DFT results

monoclinic C$_{12}$H$_{10}$B$_{2}$N$_{2}$O$_{2}$ in P2$_{1}$/c by r²SCAN+rVV10 => pressure coefficient of the band gap dE_g/dP -58.5 meV/GPa, calculated bandgap volume deformation potential α$_{V}$ 0.80 eV, calculated direct band gap deformation potential ∂E$_{g}$,dir/∂ln V 0.75 eV, hydrostatic bulk modulus 13.7 GPa
ilmenite-type lithium metatantalate by DFT (r2SCAN) => pressure coefficient of the band gap dE_g/dP -11.7 meV/GPa, calculated bandgap volume deformation potential α$_{V}$ 0.99 eV, calculated direct band gap deformation potential ∂E$_{g}$,dir/∂ln V 0.73 eV, hydrostatic bulk modulus 84.6 GPa; vs observed: LiTaO3 (trigonal, R3c): bulk modulus = 126.36 GPa (298 K, adiabatic, Hill average of single-crystal elastic constants)
triclinic C$_{20}$H$_{30}$N$_{8}$O$_{8}$ in P-1 by r²SCAN+rVV10 => pressure coefficient of the band gap dE_g/dP -210 meV/GPa, calculated bandgap volume deformation potential α$_{V}$ 2.18 eV, calculated direct band gap deformation potential ∂E$_{g}$,dir/∂ln V 1.99 eV, hydrostatic bulk modulus 10.4 GPa
monoclinic thallium sulfide Tl$_{4}$S$_{3}$ in P2$_{1}$/c by r²SCAN+rVV10 => pressure coefficient of the band gap dE_g/dP -44.4 meV/GPa, calculated bandgap volume deformation potential α$_{V}$ 1.21 eV, calculated direct band gap deformation potential ∂E$_{g}$,dir/∂ln V 1.14 eV, hydrostatic bulk modulus 27.3 GPa
Na2B2Se7 in C2/c by DFT (r2SCAN) => pressure coefficient of the band gap dE_g/dP -3.4 meV/GPa, calculated bandgap volume deformation potential α$_{V}$ 0.07 eV, calculated direct band gap deformation potential ∂E$_{g}$,dir/∂ln V 0.81 eV, hydrostatic bulk modulus 20.0 GPa
monoclinic AgCo(SeO$_{4}$)$_{2}$ in C2/m by r²SCAN+U => pressure coefficient of the band gap dE_g/dP 20.7 meV/GPa, calculated bandgap volume deformation potential α$_{V}$ -1.08 eV, d ln μ/d ln V of the magnetic moment μ 0.00, hydrostatic bulk modulus 52.3 GPa
NiMn2SnO6 in P1 by r²SCAN+U => pressure coefficient of the band gap dE_g/dP -11.7 meV/GPa, calculated bandgap volume deformation potential α$_{V}$ 2.09 eV, calculated direct band gap deformation potential ∂E$_{g}$,dir/∂ln V 2.15 eV, d ln μ/d ln V of the magnetic moment μ 0.26, hydrostatic bulk modulus 178 GPa
trigonal lanthanum gallium aluminum oxide La$_{3}$Ga$_{2}$AlO$_{9}$ in P-3m1 by DFT (r2SCAN) => pressure coefficient of the band gap dE_g/dP 10.5 meV/GPa, calculated bandgap volume deformation potential α$_{V}$ -2.13 eV, calculated direct band gap deformation potential ∂E$_{g}$,dir/∂ln V -1.29 eV, hydrostatic bulk modulus 204 GPa
cubic Hf$_{3}$Ni$_{3}$Bi$_{4}$ intermetallic in I-43d by DFT (r2SCAN) => pressure coefficient of the band gap dE_g/dP 4.1 meV/GPa, calculated bandgap volume deformation potential α$_{V}$ -0.48 eV, calculated direct band gap deformation potential ∂E$_{g}$,dir/∂ln V -1.29 eV, hydrostatic bulk modulus 118 GPa
RbSnSe2S in P-1 by r²SCAN+rVV10 => pressure coefficient of the band gap dE_g/dP -115 meV/GPa, calculated bandgap volume deformation potential α$_{V}$ 1.72 eV, calculated direct band gap deformation potential ∂E$_{g}$,dir/∂ln V 1.15 eV, hydrostatic bulk modulus 15.0 GPa
hexagonal Te$_{2}$Se in P6$_{3}$mc by r²SCAN+rVV10 => pressure coefficient of the band gap dE_g/dP -95.4 meV/GPa, calculated bandgap volume deformation potential α$_{V}$ 2.44 eV, calculated direct band gap deformation potential ∂E$_{g}$,dir/∂ln V 1.85 eV, hydrostatic bulk modulus 25.6 GPa
tetragonal Ag$_{5}$(BF$_{4}$)F$_{4}$ in I-4 by DFT (r2SCAN) => pressure coefficient of the band gap dE_g/dP -22.8 meV/GPa, calculated bandgap volume deformation potential α$_{V}$ 0.95 eV, hydrostatic bulk modulus 41.7 GPa
orthorhombic magnesium titanium vanadium oxide Mg$_{14}$TiVO$_{16}$ in Pmmm by r²SCAN+U => pressure coefficient of the band gap dE_g/dP 37.6 meV/GPa, calculated bandgap volume deformation potential α$_{V}$ -6.29 eV, d ln μ/d ln V of the magnetic moment μ 0.14, hydrostatic bulk modulus 167 GPa
Al1 Cs2 Na1 Sb2 in Ibam, orthorhombic by r²SCAN+rVV10 => pressure coefficient of the band gap dE_g/dP 20.2 meV/GPa, calculated bandgap volume deformation potential α$_{V}$ -0.39 eV, calculated direct band gap deformation potential ∂E$_{g}$,dir/∂ln V -0.35 eV, hydrostatic bulk modulus 19.3 GPa
orthorhombic yttrium indate in Pnma by DFT (r2SCAN) => pressure coefficient of the band gap dE_g/dP 42.2 meV/GPa, calculated bandgap volume deformation potential α$_{V}$ -6.69 eV, calculated direct band gap deformation potential ∂E$_{g}$,dir/∂ln V -6.69 eV, hydrostatic bulk modulus 159 GPa
La3ScO6 in Cmc21 by DFT (r2SCAN) => pressure coefficient of the band gap dE_g/dP 1.5 meV/GPa, calculated bandgap volume deformation potential α$_{V}$ -0.17 eV, calculated direct band gap deformation potential ∂E$_{g}$,dir/∂ln V 0.09 eV, hydrostatic bulk modulus 116 GPa
triclinic Co$_{3}$(P$_{2}$O$_{7}$)$_{2}$ in P-1 by r²SCAN+U => pressure coefficient of the band gap dE_g/dP -70.3 meV/GPa, calculated bandgap volume deformation potential α$_{V}$ 0.79 eV, calculated direct band gap deformation potential ∂E$_{g}$,dir/∂ln V 0.56 eV, d ln μ/d ln V of the magnetic moment μ -0.02, hydrostatic bulk modulus 11.3 GPa
MnSe in P63mc by DFT (r2SCAN) => pressure coefficient of the band gap dE_g/dP -37.3 meV/GPa, calculated bandgap volume deformation potential α$_{V}$ 1.94 eV, calculated direct band gap deformation potential ∂E$_{g}$,dir/∂ln V 1.81 eV, d ln μ/d ln V of the magnetic moment μ 0.20, hydrostatic bulk modulus 52.1 GPa
monoclinic MnTi(PO$_{4}$)$_{2}$ in P2$_{1}$/m by r²SCAN+U => pressure coefficient of the band gap dE_g/dP -57.5 meV/GPa, calculated bandgap volume deformation potential α$_{V}$ 2.96 eV, calculated direct band gap deformation potential ∂E$_{g}$,dir/∂ln V 2.95 eV, d ln μ/d ln V of the magnetic moment μ 0.02, hydrostatic bulk modulus 51.4 GPa
triclinic TeSe$_{2}$ in P1 by r²SCAN+rVV10 => pressure coefficient of the band gap dE_g/dP -56.6 meV/GPa, calculated bandgap volume deformation potential α$_{V}$ 1.01 eV, calculated direct band gap deformation potential ∂E$_{g}$,dir/∂ln V 0.64 eV, hydrostatic bulk modulus 17.9 GPa
SnCl4 in P21/c by r²SCAN+rVV10 => pressure coefficient of the band gap dE_g/dP -205 meV/GPa, calculated bandgap volume deformation potential α$_{V}$ 1.72 eV, calculated direct band gap deformation potential ∂E$_{g}$,dir/∂ln V 1.72 eV, hydrostatic bulk modulus 8.4 GPa
monoclinic C$_{14}$H$_{8}$MnN$_{8}$ in C2/c by r²SCAN+rVV10 => pressure coefficient of the band gap dE_g/dP -102 meV/GPa, calculated bandgap volume deformation potential α$_{V}$ 1.22 eV, calculated direct band gap deformation potential ∂E$_{g}$,dir/∂ln V 1.20 eV, d ln μ/d ln V of the magnetic moment μ -0.02, hydrostatic bulk modulus 12.0 GPa
tetragonal Nb$_{2}$RuPtSn$_{2}$ intermetallic in I-42d by DFT (r2SCAN) => pressure coefficient of the band gap dE_g/dP 0.7 meV/GPa, calculated bandgap volume deformation potential α$_{V}$ -0.13 eV, calculated direct band gap deformation potential ∂E$_{g}$,dir/∂ln V 0.15 eV, hydrostatic bulk modulus 172 GPa
C10H7BF2N2O2 in P-1 by r²SCAN+rVV10 => pressure coefficient of the band gap dE_g/dP -129 meV/GPa, calculated bandgap volume deformation potential α$_{V}$ 1.51 eV, calculated direct band gap deformation potential ∂E$_{g}$,dir/∂ln V 1.38 eV, hydrostatic bulk modulus 11.7 GPa